First-principles data

| Formula | Symmetry | Method | Result |
|---|---|---|---|
| hexagonal V₄C₂PS | P6̄m2 | r²SCAN | imaginary part of the interband dielectric function at 0.5 eV 103; imaginary part of the interband dielectric function at 0.75 eV 67; imaginary part of the interband dielectric function at 1 eV 47; imaginary part of the interband dielectric function at 1.25 eV 25; imaginary part of the interband dielectric function at 1.5 eV 17; imaginary part of the interband dielectric function at 2 eV 18 |
| cubic Ag₃NbTe₄ | P4̄3m | r2SCAN+rVV10 | minimum niobium–tellurium bond distance d_min 2.71 Å; minimum silver–tellurium bond distance d_min 2.73 Å |